DFT results

Q: What does r2SCAN give for WO3 (tungsten trioxide) (space group P6)?
A: The unit cell volume is 685.9 Å³, the number of formula units Z is 12 and the volume per atom is 14.29 Å³.

Task: estimate the PBE result for CdPb2F6 (space group P21/c).
Answer: unit cell volume 307.3 Å³ and number of atoms in the cell 18